## Zr4FeCu3 (P4/mmm)
PBEsol+DMFT results
Sommerfeld coefficient γ: 36.056 mJ/(mol K²)

## Y2FeNi (P4/mmm)
PBEsol+DMFT results
Sommerfeld coefficient γ: 34.100 mJ/(mol K²)